First-principles data

rhombohedral Zr2Fe3Al (R-3m, rhombohedral)
functional: r2SCAN
states at the Fermi level: 0.78 per eV per atom

tetragonal YSnBi2 (P4/mmm, tetragonal)
functional: r²SCAN+rVV10
states at the Fermi level: 0.49 per eV per atom

Ti2RhGa2 (P4/mbm)
functional: r2SCAN
states at the Fermi level: 0.69 per eV per atom

Cu3Sb (Fm-3m)
functional: r2SCAN
states at the Fermi level: 0.26 per eV per atom

orthorhombic Mo2CrSi (Ama2, orthorhombic)
functional: r2SCAN
states at the Fermi level: 0.48 per eV per atom

tetragonal ScNi4As2 (P4_2/mnm, tetragonal)
functional: r2SCAN
states at the Fermi level: 0.63 per eV per atom

trigonal Zn2Al7 (P-31m, trigonal)
functional: r2SCAN
states at the Fermi level: 0.35 per eV per atom

tetragonal Cu2Au3 (I4/mmm, tetragonal)
functional: r2SCAN
states at the Fermi level: 0.28 per eV per atom

tetragonal Nb3Mo2Rh (P4/mmm, tetragonal)
functional: r2SCAN
states at the Fermi level: 0.56 per eV per atom

Mg2PtIn (P63/mmc)
functional: r2SCAN
states at the Fermi level: 0.32 per eV per atom

CuAu5 (Cmmm)
functional: r2SCAN
states at the Fermi level: 0.28 per eV per atom

Cu2GeS3 (P31m)
functional: r2SCAN
states at the Fermi level: 0.31 per eV per atom

rhombohedral Fe3InSnS2 (R-3m, rhombohedral)
functional: r2SCAN
states at the Fermi level: 0.34 per eV per atom

monoclinic Ag2AuF6 (C2/c, monoclinic)
functional: r2SCAN
states at the Fermi level: 0.14 per eV per atom

tetragonal SrLaY2Ru (P4/mmm, tetragonal)
functional: r2SCAN
states at the Fermi level: 0.71 per eV per atom

orthorhombic Ca2Ni3Si5 (Ibam, orthorhombic)
functional: r2SCAN
states at the Fermi level: 0.33 per eV per atom

MnRh5B2 (Immm)
functional: r2SCAN
states at the Fermi level: 0.68 per eV per atom

orthorhombic CaSn5 (Immm, orthorhombic)
functional: r2SCAN
states at the Fermi level: 0.41 per eV per atom

trigonal AgFe2I6Cl2 (P-3, trigonal)
functional: r²SCAN+U+rVV10
states at the Fermi level: 0.40 per eV per atom

cubic NbMnRuSn (F-43m, cubic)
functional: r2SCAN
states at the Fermi level: 0.53 per eV per atom

tetragonal CaMnRhGe2 (I-4m2, tetragonal)
functional: r2SCAN
states at the Fermi level: 0.45 per eV per atom

monoclinic Mg3RhGa3 (C2/m, monoclinic)
functional: r2SCAN
states at the Fermi level: 0.34 per eV per atom

cubic Ta6RhAu (Pm-3, cubic)
functional: r2SCAN
states at the Fermi level: 0.79 per eV per atom

orthorhombic CaSc4S6 (Cmcm, orthorhombic)
functional: r2SCAN
states at the Fermi level: 0.38 per eV per atom